Simulation summary

| Formula | Space group | Method | Remark | Result |
|---|---|---|---|---|
| amorphous B0.68N0.05H0.27 (ρ = 1.881 g/cm³) | - | r2SCAN+rVV10 | a learned potential made the glass; the alloy has partly unmixed | phonon entropy S_ph (T = 300 K) 0.740 k_B per atom; zero-point energy 167 meV per atom |
| CoRh3Se8 | R-3m, rhombohedral | PBEsol+DMFT | - | Sommerfeld constant 16.20 mJ/(mol K²) |
| Zr4Nb3 | P21/m | r²SCAN | - | E_hull 107 meV per atom; atomization energy per atom 5.90 eV per atom; N(E_F) 1.34 per eV per atom; unrenormalized Sommerfeld coefficient γ_0 22.19 mJ/(mol K²); ρ 7.31 g cm⁻³ |
| Ag2CdSiTe4 | I-42m, tetragonal | r²SCAN | - | min. optical phonon freq. at Γ (imag. as negative) 28.53 cm⁻¹; direction-averaged CLTE at 300 K 7.509 10⁻⁶/K; macroscopic Grüneisen parameter at 300 K 0.801; isobaric heat capacity C_p at T = 300 K 192.40 J/(mol K); S(298.15 K) 362.96 J/(mol K) |